formula; symmetry; system; functional; remark; result; measured
La4FeGa3O12; P-1; -; HSE06; -; "high-frequency relative permittivity 4.57; n 2.14; linear birefringence 0.049; sub-gap reflectivity R 0.131; electronic polarizability αe 30.9 Å³ per formula unit"; -
ZnGeP2; Pmn2_1; -; AM05; -; "optical reflectivity at a wavelength of 589 nm 42.08 %; real part of the complex refractive index at 589 nm 4.366; extinction coefficient at 589 nm 1.165; real part of the complex refractive index at 193 nm 1.395; extinction coefficient at 193 nm 2.643"; ZnGeP2 (chalcopyrite, I-42d): refractive index = 3.1 (mid-infrared)
K4W2OCl10; I4/mmm; -; r²SCAN+U+rVV10; -; E_form -1.77 eV atom⁻¹; -
anti-ReO3 Cu3N; -; -; PBEsol; -; min. optical phonon freq. at Γ (imag. as negative) 89.46 cm⁻¹; -
BaGe6; Cmcm; -; r2SCAN; -; "plasma frequency along the a axis 7.3 eV; plasma energy ħω_p in the b direction 1.8 eV; plasma energy along the c axis 1.8 eV"; -
amorphous SiO2–Y interface; -; -; r²SCAN with HSE06 band edges; "a learned potential made the glass; doubtful"; barrier height ΦBp 6.009 eV; -
amorphous Al2O3–crystalline Zr3VN4 interface, interfacial oxygen 7 nm⁻²; -; -; r2SCAN; a learned potential made the glass; workfunction of the detached gate metal 4.494 eV; -
Ag4SiO4; P42/n; P on Si's site, in equilibrium with the phases into which the crystal would decompose; r²SCAN with HSE06 band edges; further charges may be stable; "formation energy at the VBM for charge state +1 -0.38 eV; formation energy at the VBM for charge state 0 1.33 eV; formation energy at the VBM for charge state -1 3.36 eV"; -
Rb3K2PuO6; C2/m; -; r2SCAN; -; "electron effective mass mn* (density of states) 15 m0; conduction band effective density of states Nc at 300 K 1.4e+21 per cm³; separation between the lowest conduction band and the next one of the same spin 0.00 eV; ΔE from CBM to opposite-spin CBM 0.17 eV; hole effective mass mp* 6.6 m0; density of states effective mass of holes 8.6 m0"; -
FrNbCl6; C2/c; -; r²SCAN+rVV10; -; "effective electron mass in the b direction 4.5 m0; effective mass of electrons along the ab-plane normal 4.6 m0; electron mass parallel to the a-axis 5.8 m0"; -
cubic LiCl(100) on top of cubic BN(100); -; -; r²SCAN+rVV10 with HSE06 band edges; -; "hole barrier from LiCl into BN -2.28 eV; electron barrier from BN into LiCl -0.177 eV"; -
Na4Al3Ge; Pmm2; -; PET-OMAD-S (machine-learned potential); -; E_form 0.10 eV atom⁻¹; -
CaCo2GeC; Cmcm; -; r2SCAN; -; "interband part of Im ε(ω) at a photon energy of 3 eV 13; interband part of Im ε(ω) at a photon energy of 5 eV 5.9"; -
Hf2TiNi2Pd2As4; Pm; -; r²SCAN + SOC; The undoped crystal's own electrons and holes change the coefficient by 10 μV/K or more up to 10²⁰ per cm³ at 300 K, up to 10²¹ at 600 K and up to 10²¹ at 900 K, and the second set's often at heavier doping and lower temperature too. Those values, of which some even have their sign reversed, hang on the overlap, and on giving electrons and holes the same relaxation time. r2SCAN can close a real gap. HSE06 gives these bands no gap; "300 K undoped thermopower along the axis of third-highest σ 6 uV/K; 600 K undoped thermopower along the axis of third-highest σ -22 uV/K; 900 K undoped thermopower along the axis of third-highest σ -56 uV/K"; -
ZnBeTe2; Pmn2_1; Te_i, at the chemical potential limit most favorable to the defect; r²SCAN+rVV10 with HSE06 band edges; further charges may be stable; ΔHf (EF = E_VBM + Eg/2) 3.46 eV; -
LaInO3; P6_3cm; -; r2SCAN; -; "NLO coefficient d_powder 0.46 pm/V; maximum SHG coefficient d for parallel pump and harmonic polarizations 0.49 pm/V; Miller's ratio 0.014 pm/V"; -
amorphous HfSiO4–largely disordered Y3Mo interface, interfacial oxygen 4.5 nm⁻²; -; -; r2SCAN; a learned potential made the glass; workfunction of the detached gate metal 2.858 eV; -
WC-type MoC; -; -; r²SCAN + SOC; The undoped crystal's own electrons and holes change the coefficient by 10 μV/K or more up to 10²¹ per cm³ at 300 K, up to 10²¹ at 600 K and up to 10²¹ at 900 K, and the second set's often at heavier doping and lower temperature too. Those values hang on the overlap, and on giving electrons and holes the same relaxation time. r2SCAN can close a real gap. HSE06 gives these bands no gap; "300 K conductivity-to-relaxation-time ratio (undoped) 350 ×10¹⁸ per Ω m s; 600 K conductivity-to-relaxation-time ratio (undoped) 350 ×10¹⁸ per Ω m s; 900 K conductivity-to-relaxation-time ratio (undoped) 350 ×10¹⁸ per Ω m s"; -
CuAg5Au2; Pbam; -; r2SCAN; -; "ωp 7.86 eV; RMS Fermi velocity 12.2 ×10⁵ m/s; λ × ρ0 10.0 ×10⁻¹⁶ Ω m²; lowest free-carrier plasma energy 7.83 eV; largest principal plasma frequency 7.94 eV; ρλ product along the best axis 9.32 ×10⁻¹⁶ Ω m²"; -
Al4GeO8; C2/m; -; r2SCAN; -; "mass density 3.99 g/cc; ΔE vs. competing phases 16 meV/atom; cohesive energy of the solid 6.11 eV atom⁻¹"; Al4GeO8 (phase not stated): density = 3.63 g/cm³
Pna21 MgSiN2(010) on P-3m1 La2O3(01-11); -; -; r²SCAN+rVV10; -; "work of separation W_sep 1.80 J/m2; minimum atom–atom distance between film and substrate 1.69 Å; interfacial dipole energy 1.41 eV"; -
Al2Ge2O7; C2/c; V_Ge×, Ge-rich; r2SCAN; -; total magnetic moment change ΔM 0.0 μ_B; -
cubic ZrN(100)/cubic Ta(100) interface; -; -; r²SCAN+rVV10; -; "work of separation W_sep 4.92 J/m2; minimum atom–atom distance between film and substrate 2.13 Å; contact potential difference Φ(ZrN) − Φ(Ta) -1.78 eV"; -
AuAg; Pmma; (110) face, thickness t = 12.2 Å; AM05; -; E_vac − EF 4.55 eV; -